Calculated properties

rutile IrO2(101)/rhombohedral LaAlO3(0001) stack, coincidence cell 4 | r²SCAN+rVV10 (remark: this method failed a lab check: work of separation) | work of separation 1.71 J/m²
P63mc CdBr2(0001) [4H polytype] on P-3c1 Mg4Nb2O9(0001) | r²SCAN+rVV10 | work of separation 0.346 J/m² | shortest distance across 2.84 Å | interface dipole 0.00741 eV
orthorhombic Mg2SiO4(100)/PbFCl-type BaHBr(001) stack | r²SCAN+rVV10 | work of separation 0.63 J/m² | shortest distance across 2.50 Å | interface dipole -1.06 eV
Fd-3m Ag2MoO4(110) on F-43m BP(110) | r²SCAN+rVV10 | work of separation 1.61 J/m² | shortest distance across 1.43 Å | interface dipole 0.146 eV
fcc Pd(111)/cubic Rb2TeCl6(111) stack | r²SCAN+rVV10 (remark: this method failed a lab check: work of separation) | work of separation 0.621 J/m²
delafossite PtCoO2(01-12)/TiO2(100) [P42/mnm] stack | r²SCAN+rVV10 (remark: this method failed a lab check: work of separation) | work of separation 0.76 J/m²
tetragonal Nb4N5(100)/bcc W(110) stack, coincidence cell 4 | r²SCAN+rVV10 | work of separation 3.19 J/m² | shortest distance across 2.00 Å | contact potential -0.449 eV
Pa-3 PdAs2(100) on C2/m AlWO4(20-1) | r²SCAN+rVV10 (remark: this method failed a lab check: work of separation) | work of separation 0.776 J/m²